According to DFT (r2SCAN), the 1s core orbital of carbon in C4H6PtS6 (P21/c) (reference: graphite, in space group 194) has a ΔBE (initial-state contribution) of 0.19 eV. At the DFT (r2SCAN) level, the 3d core orbital of lanthanum in Rh7La2 (R-3m) (reference: fcc lanthanum, in space group 225) shows a ΔBE (initial-state contribution) of -1.27 eV. According to DFT (r2SCAN), the 3d core orbital of lanthanum in Y7LaO12 (C2/c) (reference: fcc lanthanum, in space group 225) has a ΔBE (initial-state contribution) of -4.38 eV. According to DFT (r2SCAN), the Mn 2p core level of stannite Cu2MnSnS4 (I-42m) (reference: ferromagnetic MnP, in space group 62) has a ΔBE (initial-state contribution) of -0.66 eV.